Computed values

* beta-WB [Cmcm, No. 63], rhodium dissolved at low concentration: r²SCAN (remark: it replaces W) enthalpy of dissolution per solute atom at saturation 0.76 eV, misfit volume ΔV -0.3 Å³ per solute atom
* HfNi2Sb [P63/mmc, No. 194], platinum dissolved at low concentration: r²SCAN (remark: it replaces Ni) enthalpy of dissolution per solute atom at saturation 0.57 eV, misfit volume ΔV 7.4 Å³ per solute atom
* RhTe [P63/mmc, No. 194], copper dissolved at low concentration: r²SCAN (remark: it replaces Te) enthalpy of dissolution per solute atom at saturation 0.36 eV, misfit volume ΔV -12.0 Å³ per solute atom
* antiperovskite SnMn3N [Pm-3m, No. 221], aluminum dissolved at low concentration: r²SCAN (remark: it replaces Sn) enthalpy of dissolution per solute atom at saturation 1.49 eV, misfit volume ΔV -8.4 Å³ per solute atom
* Co3Fe [Fm-3m, No. 225], molybdenum dissolved at low concentration: r²SCAN (remark: it replaces Fe) enthalpy of dissolution per solute atom at saturation 1.04 eV, misfit volume ΔV 3.5 Å³ per solute atom
* GaMnGe [P4/nmm, No. 129], phosphorus dissolved at low concentration: r²SCAN (remark: it replaces Ge) enthalpy of dissolution per solute atom at saturation 0.52 eV, misfit volume ΔV -2.4 Å³ per solute atom
* Cu3Au-type Mn3Ge, antimony dissolved at low concentration: r²SCAN (remark: it replaces Ge) enthalpy of dissolution per solute atom at saturation 0.41 eV, misfit volume ΔV 9.8 Å³ per solute atom
* B27 TiSi, platinum dissolved at low concentration: r²SCAN (remark: it replaces Si) enthalpy of dissolution per solute atom at saturation 1.41 eV, misfit volume ΔV 7.2 Å³ per solute atom